DFT results

AM05 gives NbO₄Y [No. 216] (remark: doubtful) a hole effective mass (harmonic mean over directions) of 2.216 mₑ.
r²SCAN with HSE06's opening predicts that an a-SiO₂/largely crystalline HfO₂ stack with a dipole layer of 75% Sm/25% Ta oxide (remark: a learned potential made the glass; 4f levels left out) has a calculated slab bandgap of 4.966 eV.